Computed values

| Compound | Symmetry | System | Method | Remark | Result | expt. |
|---|---|---|---|---|---|---|
| Ti2Pd4Zn3 | C2/m | - | DFT (r2SCAN) | - | permittivity at 633 nm (ε1) 3.3; permittivity at 633 nm (ε2) 24 | - |
| In$_{6}$Se$_{7}$ | P2$_{1}$/m, #11 | - | r²SCAN+SOC | The undoped crystal's own electrons and holes change the coefficient by 10 μV/K or more up to 10¹⁹ per cm³ at 300 K, up to 10¹⁹ at 600 K and up to 10²⁰ at 900 K, and the second set's often at heavier doping and lower temperature too. Those values, of which some even have their sign reversed, hang on the gap, and on giving electrons and holes the same relaxation time. r2SCAN usually makes a gap too narrow. HSE06 gives these bands a gap of 0.30 eV | undoped Seebeck coefficient (best conducting, 300 K) 67 μV/K; undoped Seebeck coefficient (best conducting, 600 K) 37 μV/K; undoped Seebeck coefficient (best conducting, 900 K) -76 μV/K; undoped Seebeck coefficient (second, 300 K) -69 μV/K; undoped Seebeck coefficient (second, 600 K) -70 μV/K | - |
| Nb$_{2}$Ru (11$\bar{2}$0) | P$\bar{3}$m1, #164 | thickness t = 9.0 Å | DFT-PBEsol | - | computed band gap 0.0 eV | - |
| PrFe4P12 | Im-3 | - | vdW-DF3-opt2 | - | isotropic shear modulus 121 GPa; isotropic Young's modulus 290 GPa; isotropic Poisson's ratio 0.199; elastic constant C11 333 GPa; elastic constant C12 74.0 GPa; elastic constant C13 74.0 GPa | - |
| BBaGa$_{2}$Ru$_{2}$ | P4/mmm, #123 | - | DFT (r2SCAN) | - | elastic constant (C11) 286 GPa; elastic constant (C12) 71.7 GPa; elastic constant (C13) 33.9 GPa; elastic constant (C33) 93.6 GPa; elastic constant (C44) 63.0 GPa; elastic constant (C66) 82.8 GPa | - |
| BaMg$_{3}$ | Fm$\bar{3}$m, #225 | - | DFT (r2SCAN) | - | electrons per atom (filled shells, Ba 5p) 6.0; band centre from the Fermi level (filled shells, Ba 5p) -13.65 eV | - |
| GaSi$_{5}$ | Pmma, #51 | - | DFT (r2SCAN) | - | density 2.93 g/cm³; energy above competing phases 41 meV/atom; cohesive energy 4.32 eV/atom; states at Fermi level 0.08 per eV per atom | - |
| Co$_{4}$CuTi$_{5}$ | P4/mmm, #123 | - | DFT (r2SCAN) | - | shear modulus 79.1 GPa; Young's modulus 203 GPa; Poisson ratio 0.28; density 6.60 g/cm³; hydrostatic bulk modulus 155 GPa; universal anisotropy index 0.11 | - |
| Al$_{3}$FeIr$_{2}$ | P4/mmm, #123 | - | DFT (r2SCAN) | - | net spin moment (with spin-orbit coupling) 0.09 μB per formula unit | - |
| Na2HgO2 | I4/mmm | N on O's site | r²SCAN with HSE06 band edges | - | zero phonon line (hole capture at charge -1) 2.44 eV; relaxation energy (hole capture at charge -1) 0.51 eV; mean phonon energy (hole capture at charge -1) 47 meV; lower bound on the Huang Rhys factor (hole capture at charge -1) 10.7; classical barrier to nonradiative capture (hole capture at charge -1) 1.84 eV; emission peak if radiative (hole capture at charge -1) 1.93 eV | - |
| NiPt$_{7}$ (100) | P$\bar{4}$3m, #215 | - | DFT (r2SCAN) | - | adsorption energy of whole H2O in r2SCAN -0.42 eV | - |
| F$_{6}$Rb$_{3}$Y | Fm$\bar{3}$m, #225 | - | DFT (r2SCAN) | - | electrons per atom (filled shells, Rb 4p) 6.0; band centre from the valence band top (filled shells, Rb 4p) -7.25 eV; electrons per atom (filled shells, Y 4d) 1.1; band centre from the valence band top (filled shells, Y 4d) -1.20 eV; electrons per atom (filled shells, F 2p) 5.7; band centre from the valence band top (filled shells, F 2p) -0.60 eV | - |
| RhPdSi | F-43m | - | DFT (r2SCAN) | - | elastic constant (C11) 370 GPa; elastic constant (C12) 120 GPa; elastic constant (C44) 43.8 GPa | - |
| Li3CeBi2Se6 | C2/m | - | DFT (r2SCAN) | - | other spins edge below the valence band top 0.96 eV; other spins edge above the conduction band bottom 0.23 eV | - |
| TaMn2AlB4 | Pmmm | - | DFT (r2SCAN) | - | density 7.808 g/cm³; mean distance to the nearest neighbour 1.998 Å; lattice constant a 3.009 Å; lattice constant b 3.159 Å; lattice constant c 8.080 Å; mean distance from the Ta site to its 12 nearest neighbours 2.390 Å | - |
| SiOF2 | Pnna | holes | HSE06+SOC | The holes are so heavy that they may hop rather than move in bands, which the calculation assumes | highest power factor over relaxation time (300 K) 9.2 ×10¹⁰ W/(m K² s); highest power factor over relaxation time (600 K) 15 ×10¹⁰ W/(m K² s); highest power factor over relaxation time (900 K) 18 ×10¹⁰ W/(m K² s) | - |
| BaF$_{7}$Nb | Pa$\bar{3}$, #205 | - | DFT (r2SCAN) | - | formation energy -3.8 eV per atom | - |
| In3Ga2Al2P7 | R3m | - | DFT-PBEsol | - | lowest optical phonon at the zone centre (negative if imaginary) 35.52 cm⁻¹ | - |
| GeMn$_{2}$S$_{4}$ | Pnma, #62 | absolute temperature 300 K | DFT (r2SCAN) | - | frequency below which heat is carried in 100 nm grains (50%) 53 cm-1; frequency below which heat is carried in 100 nm grains (90%) 122 cm-1 | - |
| Ni3InN | Pm-3m | - | DFT (r2SCAN) | - | plasma energy 3.0 eV; root mean square Fermi speed 0.37 ×10⁶ m/s; coupling weighted logarithmic mean phonon energy 18 meV; coupling weighted root mean square phonon energy 25 meV; lambda times mean square phonon energy 150 meV²; phonon energy below which half of lambda lies 15 meV | - |
| Al$_{4}$C$_{6}$Zr$_{3}$ (0001) | R$\bar{3}$m, #166 | Al termination above C | DFT (r2SCAN) | - | tensile surface stress averaged over directions 2.5 N/m | - |
| CaO$_{12}$Ti$_{4}$Y$_{3}$ | P1, #1 | - | r²SCAN+U and HSE06 | - | largest longitudinal e 0.54 C/m²; largest longitudinal d 2.4 pC/N; largest shear d 3.7 pC/N; size of hydrostatic d 1.1 pC/N; largest longitudinal g 10.9 mV m/N; largest thickness coupling k2 0.4 % | - |
| zirconium tetrabromide | C2/c, #15 | - | r²SCAN+rVV10 | - | energy above hull 0.0 meV/atom; cohesive energy 3.96 eV/atom; density 4.25 g/cm³ | ZrBr4 (Pa-3): cohesive energy 3.75 eV per atom (heats of formation); ZrBr4 (cubic, Pa-3): density 3.98 g/cm³ (298 K) |
| magnesium heptaboride | Imma, #74 | B 1s level, reference: ZrB2, in space group 191 | DFT (r2SCAN) | - | binding energy from the valence band top 187.03 eV; binding energy shift -0.87 eV; initial state part of the shift -1.40 eV; screening part of the shift 0.53 eV | - |
| C$_{3}$Si$_{3}$Sn$_{2}$ | Amm2, #38 | - | hybrid DFT (HSE06) | doubtful: it includes the strain energy of another functional's geometry | formation energy 0.9 eV per atom | - |
| AlGa$_{2}$InSb$_{4}$ | Amm2, #38 | - | DFT (LDA) | doubtful: it includes the strain energy of another functional's geometry | formation energy -0.1 eV per atom | - |
| Al3TaO7 | P-1 | - | DFT (r2SCAN) | - | bulk modulus 209 GPa | - |
| GeHfN2O | Cm | - | DFT-PBEsol | - | lowest optical phonon at the zone centre (negative if imaginary) 88.69 cm⁻¹; mean electronic relative permittivity 4.225; mean lattice thermal conductivity at 300 K 7.262 W/(m K); mean lattice thermal conductivity at 300 K with a single isotope of each element 7.302 W/(m K); long-wavelength refractive index (mean over directions) 2.055 | - |
| Se$_{3}$Zr$_{2}$ | P$\bar{3}$1c, #163 | - | DFT (r2SCAN) | - | shear modulus 43.8 GPa; Young's modulus 108 GPa; Poisson ratio 0.24; density 5.87 g/cm³; hydrostatic bulk modulus 68.1 GPa; universal anisotropy index 0.25 | - |
| Ba$_{2}$C$_{4}$Sc | I4/mmm, #139 | - | SevenNet-l3i5 (machine-learned potential) | - | bulk modulus 46 GPa | - |
| In$_{3}$PdSn | C2/m, #12 | - | DFT (r2SCAN) | - | states at the Fermi level 0.40 per eV per atom | - |
| α-zinc pyrovanadate | C2/c, #15 | substitutional iron on the vanadium site | r²SCAN, against HSE06's band edges | - | defect's donor level, below the conduction-band bottom 2.72 eV; defect's acceptor level, above the valence-band top 2.09 eV; defect's deepest level, from the nearer band edge 1.94 eV | - |